{"formula": "Bi₂FeO₆", "sg": "P321", "xc": "PBEsol+DMFT at 600 K with no U on the anions", "DMFT-calculated visible light transmission (VLT) through a 10 nm metal layer [%]": 65, "∫σ_DMFT(ω)dω/∫σ_band(ω)dω for ħω below 0.5 eV [%]": 48, "solar absorptance αs of the smooth metallic surface (DMFT) [%]": 71, "absorption coefficient at a wavelength of 633 nm from dynamical mean-field theory [per μm]": 21.5, "reflectivity at 633 nm (DMFT) [%]": 23, "Eg (paramagnetic, DMFT optics) [eV]": 0.0}